We ran DFT (PBEsol) on tetragonal Mo₄Ag (I4/m) and found that its unit cell volume is 156.4 Å³, its number of atoms in the cell is 10 and its volume per atom is 15.64 Å³.

When orthorhombic TlGaSeTe (Fmmm) is calculated with PET-OMAD-S (machine-learned potential), the cell volume is 883.0 Å³, the number of atoms in the cell is 32 and the volume per atom is 27.59 Å³.

When monoclinic ZrWMo₂N₄ (P2/m) is calculated with DFT (PBEsol), the cell volume (Z = 1) is 82.62 Å³.

When tetragonal Sc₂Ag (I4/mmm) is calculated with MACE-MPA-0 (machine-learned potential), the volume of the conventional unit cell is 134.0 Å³ and the number of atoms in the cell is 6.

When zinc-blende indium antimonide is calculated with DFT-LDA, the cell volume V (8 atoms) is 270.7 Å³.

We ran SevenNet-l3i5 (machine-learned potential) on Rb2SnSe2O8 (R-3m) and found that its unit-cell volume (hexagonal axes, 39 atoms) is 663.4 Å³.

We ran MACE-MPA-0 (machine-learned potential) on orthorhombic Nb₃CN₂ (Amm2) and found that its unit cell volume is 141.9 Å³ and its number of atoms in the cell is 12.

When orthorhombic Sc₄Pd₂In₅ (Pbam) is calculated with r2SCAN meta-GGA, the cell volume (Z = 2) is 465.7 Å³.

When trigonal GaAlAs₂ (P3m1) is calculated with GFN1-xTB (tight binding), the volume of the conventional unit cell is 273.6 Å³ and the number of formula units Z is 3.

When trigonal Re₂MoO₉ (P-3m1) is calculated with PET-MAD-S 1.6 (machine-learned potential), the unit-cell volume (Z = 1) is 159.4 Å³ and the volume per atom is 13.28 Å³.

When orthorhombic CuMgRhO₄ (Imma) is calculated with r2SCAN+U, the volume of the conventional unit cell is 307.7 Å³ and the number of atoms in the cell is 28.

We ran r2SCAN meta-GGA on Li3GeO (P4/mmm) and found that its volume of the conventional unit cell (5 atoms) is 60.75 Å³.